At the r²SCAN level, the (001) surface of Ba8CuGa2 (C2/m) (15.0 Å film) shows a mean density of states in a window of roughly ±0.2 eV centred on E_F of 1.049 states/eV per atom. According to GGA-PBEsol, Mg₂PdAg (#123) (remark: doubtful) has a mean density of states in a window of roughly ±0.2 eV centred on E_F of 0.342 states/eV per atom and a Fermi velocity averaged over the Fermi surface of 8.846 10⁵ m/s. At the r²SCAN level, Ba₂Cu₂AsSbF₂ (#99) (+2.4% biaxial strain in the (001) plane, other dimensions held) shows a mean density of states in a window of roughly ±0.2 eV centred on E_F of 0.356 states/eV per atom and an average in-plane normal stress (+ tensile, − compressive) of 3.024 GPa. According to HSE12s, AgRh₂Si (#123) has a mean density of states in a window of roughly ±0.2 eV centred on E_F of 0.346 states/eV per atom and a Fermi velocity averaged over the Fermi surface of 6.432 10⁵ m/s. At the GGA-PBEsol level, BaZnP (C2/m) shows a mean density of states in a window of roughly ±0.2 eV centred on E_F of 0.209 states/eV per atom. At the HSEsol level, Al₄HfZr₂C₆ (0001) (#166) (16.3 Å film) shows a mean density of states in a window of roughly ±0.2 eV centred on E_F of 0.128 states/eV per atom. At the GGA-PBEsol level, WTi₂VC₄ (#25) (on the lattice of WMo2VC4) shows a mean density of states in a window of roughly ±0.2 eV centred on E_F of 0.926 states/eV per atom. According to LDA, YSi2 (P6/mmm) (+2% uniaxial strain along [0001]) has a mean density of states in a window of roughly ±0.2 eV centred on E_F of 0.574 states/eV per atom and a Fermi velocity averaged over the Fermi surface of 7.071 10⁵ m/s.